InSbTe2 [Fd-3m] by PET-OMAD-S (machine-learned potential) → conventional cell volume 1956 Å³, number of atoms in the cell 64
Na2Tc3O7 [P-1] by r²SCAN → unit cell volume 295.2 Å³, number of formula units Z 2, volume per atom 12.30 Å³
Y8As3PTe4 [R-3m] by r2SCAN+rVV10 → volume of the unit cell (hexagonal axes) 1268 Å³, number of formula units Z 3
dysprosium arsenide [Fm-3m, No. 225] by B3LYP → unit cell volume (Z = 4) 203.1 Å³, volume per atom 25.39 Å³
cadmium germanium arsenide [P-4m2, No. 115] by r²SCAN → cell volume (4 atoms) 101.6 Å³
Ag2S [Cmcm] by B1WC → unit-cell volume 235.9 Å³, number of atoms in the cell 12
SnSi3C2Ge2 [Cmm2, No. 35] by GFN1-xTB (tight binding) → unit cell volume 260.7 Å³, number of formula units Z 2
NaBiZr2O6 [C2/m, No. 12] by GGA-PBE → unit cell volume 343.0 Å³, number of formula units Z 2
Ca4CrRe2O12 [R-3m, No. 166] by PBE+U → volume of the unit cell (hexagonal axes) 685.1 Å³, number of atoms in the cell 57
FeCo2Be [Fm-3m] by OFR2 → unit cell volume (16 atoms) 158.9 Å³
TiMoN2 [P-6m2, No. 187] by r²SCAN → volume of the unit cell 39.31 Å³, number of atoms in the cell 4
rock-salt ScN [Fm-3m] by revPBE+D3 → unit cell volume (Z = 4) 88.56 Å³